First-principles data

formula & space group & case & theory & remark & result \\
\hline
CuO14S2Tb2Te2 & P-1, triclinic & - & DFT (r2SCAN) & - & constant-volume specific heat capacity at 298 K 0.401 J g⁻¹ K⁻¹ \\
Ba2Br5PSr2 & Immm, orthorhombic & - & hybrid DFT (HSE06) & - & theoretical density 3.992 g cm⁻³; mean nearest-neighbour distance 3.129 Å; lattice parameter a 4.657 Å; lattice parameter b 8.580 Å; c lattice constant 18.33 Å; average bond length from Sr to its 6 closest atoms 3.137 Å \\
MnCo2PtNi4 & P4/mmm & - & DFT (PBEsol) & - & DOS near EF (about ±0.2 eV) 1.398 states/eV per atom; near-EF spin polarization -35.30 %; largest local magnetic moment (spin contribution) 2.884 Bohr magnetons; orbital part of the moment on the most strongly magnetic element 0.013 Bohr magnetons; modulus of rigidity (Hill average) 103.4 GPa; polycrystalline Young's modulus (Hill) 266.7 GPa \\
junction between InAs1−xPx (x = 0.8125) and InP, coherently strained to (001)-oriented InAs0.1875P0.8125 & - & - & HSE06 + SOC & - & conduction band offset of the second layer with respect to the first layer 0.0833 eV; valence band offset of the first layer with respect to the second layer 0.0798 eV; theoretical band gap of the first layer 1.16 eV; theoretical band gap of the second layer 1.32 eV \\
CsKAgSb & Ama2 & - & PET-OMAD-S (machine-learned potential) & - & bulk modulus B 16 GPa \\
Ga2TbZn2 & I4/mmm, tetragonal & - & DFT (r2SCAN) & - & E_f -0.54 eV atom⁻¹ \\
LiBa2Si3 & Fddd & electrons & r2SCAN + SOC & The undoped crystal's own electrons and holes change the coefficient by 10 μV/K or more up to 10¹⁸ per cm³ at 300 K, up to 10²⁰ at 600 K and up to 10²⁰ at 900 K, and the second set's often at heavier doping and lower temperature too. Those values hang on the gap, and on giving electrons and holes the same relaxation time. r2SCAN usually makes a gap too narrow. HSE06 gives these bands a gap of 0.34 eV & Seebeck coefficient at 900 K and a carrier concentration of 1e+18 cm⁻³ -71 uV/K; Seebeck coefficient at 900 K and a carrier concentration of 1e+19 cm⁻³ -78 uV/K; Seebeck coefficient at 900 K and a carrier concentration of 1e+20 cm⁻³ -138 uV/K; Seebeck coefficient at 900 K and a carrier concentration of 1e+21 cm⁻³ -145 uV/K \\
B3GeNa & Pnnm, orthorhombic & temperature: 300 & DFT (r2SCAN) & - & phonon thermal conductivity κph in the direction where it is highest, from the Boltzmann equation with r2SCAN at 300 K 3.23 W/(m·K); κL (avg., isotopically pure, 300 K, r2SCAN-BTE) 2.91 W/(m·K); proportion of heat-carrying phonon scattering due to four-phonon interactions in an r2SCAN BTE calculation at 300 K 15.6 %; κ-weighted median phonon MFP (r2SCAN, BTE, 300 K) 7.2 nm; BTE-calculated LTC along the a axis at 300 K using r2SCAN 3.23 W/(m·K); κph(300 K) parallel to b from the Peierls–Boltzmann equation at the r²SCAN level 1.81 W/(m·K) \\
GeK2OS2 & C2/m, monoclinic & - & r2SCAN+rVV10 & - & VB1–VB2 splitting 0.02 eV \\
Cd2O6PbU & R-3, rhombohedral & - & DFT (r2SCAN) & - & E_f -2.05 eV atom⁻¹ \\
Cs2KScF6 & Fm-3m & - & DFT (r2SCAN) & - & hull distance 0.0 meV per atom; cohesive energy of the solid 4.75 eV atom⁻¹; theoretical density 3.99 g cm⁻³ \\
Ge5Si2Sr5 & C2/m, monoclinic & - & DFT (r2SCAN) & - & Sr 4d PDOS at EF (states/eV/Sr atom) 0.26; Ge 4s PDOS at EF (states/eV/Ge atom) 0.017; Ge 4p PDOS at EF (states/eV/Ge atom) 0.33; Si 3p PDOS at EF (states/eV/Si atom) 0.22 \\
Ag6Ca2In & P-3m1, trigonal & - & DFT (r2SCAN) & - & intraband plasma frequency 4.74 eV; root-mean-square Fermi velocity 6.87 ×10⁵ m/s; ρ0λ product 16.6 ×10⁻¹⁶ Ω m²; minimum plasma frequency 4.41 eV; Drude plasma energy (maximum over directions) 5.35 eV; ρ × λ (best axis) 13.7 ×10⁻¹⁶ Ω m² \\
BiRh2Sn & Pmc2_1, orthorhombic & - & DFT (r2SCAN) & - & average QTAIM atomic volume of Rh 18.9 Å3; average QTAIM atomic volume of Sn 18.9 Å3; average QTAIM atomic volume of Bi 21.5 Å3 \\
BaBr6Hg & P2/m, monoclinic & - & r2SCAN+rVV10 shifted to the HSE06 gap & - & zero-frequency electronic refractive index 2.18; ε_inf 4.76; refractive index at a wavelength of 589 nm 2.52; birefringence in the long-wavelength limit 0.841; birefringence Δn at 589 nm 1.449; direct optical absorption onset E_onset at 1 μm⁻¹ 2.74 eV \\
AuBr6Mn & C2/m, monoclinic & - & r2SCAN + SOC & - & MCA constant 0.10 MJ/m³; magnetic anisotropy ΔE 0.16 meV per magnetic atom \\
ThP & Fm-3m & - & DFT (r2SCAN) & - & reflectance trough wavelength 630 nm; dip reflectivity R_dip 15 % \\
ClO3Tl & R3m, rhombohedral & free holes & r2SCAN + SOC & - & Seebeck coefficient at 900 K and a carrier concentration of 1e+18 cm⁻³ 865 uV/K; Seebeck coefficient at 900 K and a carrier concentration of 1e+19 cm⁻³ 666 uV/K; Seebeck coefficient at 900 K and a carrier concentration of 1e+20 cm⁻³ 468 uV/K; Seebeck coefficient at 900 K and a carrier concentration of 1e+21 cm⁻³ 268 uV/K \\
CaMg4Y3 & P4/mmm, tetragonal & - & DFT (r2SCAN) & - & number of electrons in occupied 4d states per Y atom 2.5; centroid of the occupied Y 4d PDOS (EF = 0) -1.04 eV \\
O6Rh2W & P312, trigonal & - & r2SCAN+U & - & theoretical density 8.46 g cm⁻³; energy above the lowest-energy combination of other phases 24 meV per atom \\
F4FeMg & C2/c, monoclinic & - & r2SCAN+U & - & hull distance 53 meV per atom; theoretical density 3.86 g cm⁻³ \\
In4Se3 & Pnnm & Cl on Se's site, site 4g at 0.34 0.42 0 & r2SCAN+rVV10 with HSE06 band edges & - & (+1/0) level relative to the valence band maximum 0.59 eV; (+1/0) level's depth below the conduction band minimum 0.00 eV \\
Mo2TaTi2 & R-3m, rhombohedral & (0001) slab, film 13.9 angstroms in thickness & DFT (LDA) & - & DOS near EF (about ±0.2 eV) 1.158 states/eV per atom \\
junction between Ba0.5Sr0.5Hf0.25Ti0.75O3 and LaScxIn1−xO3 (x = 0.25), coherently strained to (001)-oriented NdScO3 & - & - & a dielectric-dependent hybrid + SOC & this method failed a lab check: barrier for electrons & conduction band offset of the second layer with respect to the first layer 2.057 eV \\
Co7Pt & Fm-3m & - & DFT (PBEsol) & - & ρ(300 K) 4.0 μΩ·cm \\
CoMn & Pm-3m, cubic & - & DFT (r2SCAN) & - & shear modulus 119 GPa; tensile modulus 300 GPa \\
C21H48N3NaZn & P1, triclinic & - & r2SCAN+rVV10 & - & C–H nearest-neighbor distance 1.09 Å; C–N nearest-neighbor distance 1.46 Å; minimum C–C interatomic distance 1.52 Å; Zn–N nearest-neighbor distance 2.04 Å; Na–N nearest-neighbor distance 2.34 Å \\
AlAuSe2 & Ibam, orthorhombic & - & hybrid DFT (HSE06) & - & theoretical Eg (1L) 2.86 eV \\
Ca6SbSi2 & Immm, orthorhombic & - & DFT (r2SCAN) & - & reflectance trough wavelength 560 nm; dip reflectivity R_dip 37 % \\
BaInSr2 & P4mm, tetragonal & - & DFT (PBEsol) & - & theoretical energy gap 0.00 eV \\
SrPF & Cmcm & - & DFT (r2SCAN) & - & reflectance at 450 nm 9 %; reflectance at 550 nm 36 %; reflectance at 633 nm 37 %; reflectance at 650 nm 37 % \\
Cs2FeH6Li & P-3m1, trigonal & - & hybrid DFT (HSE06) & - & theoretical smallest direct gap 3.47 eV \\